According to DFT-r2SCAN, ZnBa2F6 (Cmce) has a net magnetic moment of 0.00 μB/formula unit.
According to DFT-r2SCAN, ScBi2Rb2CsO6 (P-3m1) has a net magnetic moment of 0.00 μB/formula unit.